{"formula": "Pt6HfMg", "sg": "P4/mmm", "xc": "r2SCAN", "absorption cross section per unit volume of a small sphere in water from 400 to 700 nm [μm²/μm³]": 8.3, "absorption cross section per unit volume of a small sphere in water from 700 to 1350 nm [μm²/μm³]": 4.4}
{"formula": "Fr3Y(AsO4)2", "sg": "P-3m1", "xc": "r²SCAN + spin-orbit coupling", "VB spin splitting [meV]": 0.00, "α (VB spin splitting) [eV Å]": 0.00, "conduction-band spin splitting [meV]": 0.00, "linear spin-splitting coefficient of the conduction band [eV Å]": 0.00}